DFT results

(110) LiAlO$_2$ surface [#122]; r2SCAN meta-GGA (remark: on (110), next to Al and O); H$_2$ dissociation barrier relative to the adsorbed molecule at the r2SCAN level: 0.58 eV; activation barrier E$_a$ for dissociative adsorption of H$_2$(g) calculated with the r2SCAN functional: 0.308 eV; adsorption energy ΔE$_{ads}$ of H$_2$ dissociated into neighboring fragments, calculated with r2SCAN: -1.34 eV; r2SCAN transition-state energy for H$_2$ dissociation: 0.31 eV
In3PTe3 [Pmn21], (110) surface; r2SCAN meta-GGA (remark: on (110), next to In and Te); H$_2$ dissociation barrier relative to the adsorbed molecule at the r2SCAN level: 0.65 eV; activation barrier E$_a$ for dissociative adsorption of H$_2$(g) calculated with the r2SCAN functional: 0.601 eV; adsorption energy ΔE$_{ads}$ of H$_2$ dissociated into neighboring fragments, calculated with r2SCAN: 0.42 eV; r2SCAN transition-state energy for H$_2$ dissociation: 0.60 eV